Calculated properties

Task: estimate the r2SCAN result for PoSe₃ (space group #229) (+2.25% biaxial strain in the (001) plane, other dimensions held).
Answer: mean distance to the closest neighbouring atom 2.960 Å, shortest Se nearest-neighbour distance 2.960 Å and longest Se bond length in the first coordination shell 3.027 Å

Q: What does r2SCAN give for Rb2AsOF5 (space group I4mm) (+1% biaxial strain in the (110) plane, other dimensions held)?
A: The mean distance to the closest neighbouring atom is 2.041 Å, the shortest Rb nearest-neighbour distance is 3.010 Å and the longest Rb bond length in the first coordination shell is 3.191 Å.

Q: What does r2SCAN give for VAu₅ (space group #10) (+1.5% biaxial strain in the (001) plane, other dimensions held)?
A: The mean distance to the closest neighbouring atom is 2.860 Å, the shortest V nearest-neighbour distance is 2.859 Å and the longest V bond length in the first coordination shell is 2.948 Å.

Task: estimate the HSE06 result for CsKHgO₂ (space group #107) (on the lattice of CsRbHgO2).
Answer: mean distance to the closest neighbouring atom 2.318 Å and mean K-site bond distance (CN = 5) 3.045 Å

Task: estimate the HSE06 result for anti-Ruddlesden-Popper Ca₄Sb₂O (space group #139) (on the lattice of Ca4Bi2O).
Answer: mean distance to the closest neighbouring atom 2.725 Å and mean Sb-site bond distance (CN = 9) 3.329 Å

Q: What does PBEsol give for BaSrAl₄Ge₄ (space group #65) (+3% shear strain between [100] and [001])?
A: The mean distance to the closest neighbouring atom is 2.747 Å, the shortest Ge nearest-neighbour distance is 2.590 Å and the longest Ge bond length in the first coordination shell is 2.615 Å.

Q: What does r2SCAN give for ScCd₃AlO₆ (space group #160) (on the lattice of ScZn3AlO6)?
A: The mean distance to the closest neighbouring atom is 1.923 Å and the mean Cd-site bond distance (CN = 4) is 2.025 Å.

Task: estimate the r2SCAN result for Hg2Mg3S4Se (space group R3m) (on the lattice of Pb2Mg3S4Se).
Answer: mean distance to the closest neighbouring atom 2.594 Å and mean Hg-site bond distance (CN = 4) 2.675 Å

Task: estimate the r2SCAN result for CoPdAg2In (space group P3m1) (+2.4% biaxial strain in the (0001) plane, other dimensions held).
Answer: mean distance to the closest neighbouring atom 2.722 Å, shortest In nearest-neighbour distance 2.832 Å and longest In bond length in the first coordination shell 3.205 Å

Task: estimate the r2SCAN result for the CuSiAsS(112̄0) surface (space group #160) (7.5 Å film).
Answer: mean distance to the closest neighbouring atom 2.212 Å, height difference between the highest and lowest nuclei in the film 6.323 Å and minimum atomic pair distance r_min 2.075 Å

Q: What does PBEsol give for GdNi4In (space group F-43m) (on the lattice of UNi4In)?
A: The mean distance to the closest neighbouring atom is 2.574 Å and the mean Gd-site bond distance (CN = 16) is 2.902 Å.

Task: estimate the PBEsol result for a (110) film of MoRu2Al (about 8 Å thick, with Pt for the outermost Ru).
Answer: mean distance to the closest neighbouring atom 2.509 Å, thickness between the outermost atoms 6.965 Å and dNN between a substituted site and the rest of the film 2.478 Å

Q: What does HSE06 give for MgZn₄STe₄ (space group #119) (+4.5% uniaxial strain along [110], other dimensions held)?
A: The mean distance to the closest neighbouring atom is 2.639 Å, the shortest Zn nearest-neighbour distance is 2.495 Å and the longest Zn bond length in the first coordination shell is 2.689 Å.

Q: What does r2SCAN give for Zr₂TiCo₃Cu₆ (space group #69) (+1.6% biaxial strain in the (001) plane, other dimensions held)?
A: The mean distance to the closest neighbouring atom is 2.468 Å, the shortest Ti nearest-neighbour distance is 2.412 Å and the longest Ti bond length in the first coordination shell is 2.733 Å.

Q: What does r2SCAN+D3(BJ) give for CdI2-type hafnium ditelluride (+2.4% shear strain between [11-20] and [0001])?
A: The mean distance to the closest neighbouring atom is 2.874 Å, the shortest Te nearest-neighbour distance is 2.874 Å and the longest Te bond length in the first coordination shell is 2.880 Å.

Q: What does r2SCAN give for Cd₂In₃MnS₈ (space group #166) (on the lattice of Mg2In3MnS8)?
A: The mean distance to the closest neighbouring atom is 2.505 Å and the mean Cd-site bond distance (CN = 4) is 2.503 Å.

Task: estimate the PBEsol result for MgZn₃Se₄ (space group #115) (on the lattice of CdZn3Se4).
Answer: mean distance to the closest neighbouring atom 2.478 Å and mean Mg-site bond distance (CN = 4) 2.568 Å

Q: What does r2SCAN give for MnFe₂ (space group #63) (+2.4% biaxial strain in the (100) plane, other dimensions held)?
A: The mean distance to the closest neighbouring atom is 2.439 Å, the shortest Mn nearest-neighbour distance is 2.438 Å and the longest Mn bond length in the first coordination shell is 2.505 Å.

Task: estimate the PBEsol result for Mn₂Fe₃Pt₅ (space group #123) (on the lattice of Mn2Fe3Ni5) (remark: doubtful).
Answer: mean distance to the closest neighbouring atom 2.448 Å and mean Pt-site bond distance (CN = 12) 2.470 Å

Q: What does PBEsol give for FeCoPtNi (space group #10) (+2% biaxial strain in the (100) plane, other dimensions held)?
A: The mean distance to the closest neighbouring atom is 2.557 Å, the shortest Co nearest-neighbour distance is 2.557 Å and the longest Co bond length in the first coordination shell is 2.686 Å.

Task: estimate the r2SCAN result for the LaYRuCu(110) surface (space group #216) (12.2 Å film).
Answer: mean distance to the closest neighbouring atom 2.826 Å, height difference between the highest and lowest nuclei in the film 10.33 Å and minimum atomic pair distance r_min 2.547 Å

Q: What does r2SCAN give for In8AlGaAs10 (space group Cm) (+2% uniaxial strain along [010], other dimensions held)?
A: The mean distance to the closest neighbouring atom is 2.582 Å, the shortest As nearest-neighbour distance is 2.481 Å and the longest As bond length in the first coordination shell is 2.674 Å.

Q: What does r2SCAN give for the (001) surface of MgY2 (space group Cmcm) (10.8 Å film)?
A: The mean distance to the closest neighbouring atom is 3.288 Å, the height difference between the highest and lowest nuclei in the film is 8.372 Å and the minimum atomic pair distance r_min is 3.256 Å.

Q: What does HSE06 give for Nb2Rh2AlSb (space group I-42d) (on the lattice of Nb2Rh2InSb)?
A: The mean distance to the closest neighbouring atom is 2.611 Å and the mean Al-site bond distance (CN = 10) is 2.878 Å.

Q: What does r2SCAN give for Zr₃TiBi₂As₂ (space group #156) (on the lattice of Zr3TiBi2P2)?
A: The mean distance to the closest neighbouring atom is 2.679 Å and the mean As-site bond distance (CN = 6) is 2.610 Å.

Q: What does r2SCAN give for beta-Nb2C (space group P-31m) (+2.25% shear strain between [11-20] and [1-100])?
A: The mean distance to the closest neighbouring atom is 2.177 Å, the shortest Nb nearest-neighbour distance is 2.171 Å and the longest Nb bond length in the first coordination shell is 2.226 Å.

Task: estimate the r2SCAN+rVV10 result for V₂ZrS₄Te₂ (space group #164) (on the lattice of Hf2ZrS4Te2).
Answer: mean distance to the closest neighbouring atom 2.549 Å and mean V-site bond distance (CN = 3) 2.377 Å

Q: What does PBEsol give for a (100) thin film of FePt₂Ni (about 9 Å thick, with Mn for the outermost Fe)?
A: The mean distance to the closest neighbouring atom is 2.572 Å, the thickness between the outermost atoms is 7.500 Å and the dNN between a substituted site and the rest of the film is 2.628 Å.

Task: estimate the r2SCAN result for Rh₂PtNiAl₄ (space group #166) (+4.5% shear strain between [1-100] and [0001]).
Answer: mean distance to the closest neighbouring atom 2.526 Å, shortest Al nearest-neighbour distance 2.493 Å and longest Al bond length in the first coordination shell 3.108 Å

Q: What does r2SCAN give for HfSb₂ (hafnium diantimonide) (space group #129) (+6.75% shear strain between [110] and [001])?
A: The mean distance to the closest neighbouring atom is 2.961 Å, the shortest Hf nearest-neighbour distance is 3.002 Å and the longest Hf bond length in the first coordination shell is 3.149 Å.

Q: What does HSE06 give for ZnInAsSe (space group #160) (+1% biaxial strain in the (0001) plane, other dimensions held)?
A: The mean distance to the closest neighbouring atom is 2.523 Å, the shortest As nearest-neighbour distance is 2.455 Å and the longest As bond length in the first coordination shell is 2.602 Å.

Q: What does r2SCAN give for the B₅P₂AsSb₂(010) surface (space group #44) (6.8 Å film)?
A: The mean distance to the closest neighbouring atom is 2.019 Å, the height difference between the highest and lowest nuclei in the film is 6.105 Å and the minimum atomic pair distance r_min is 1.885 Å.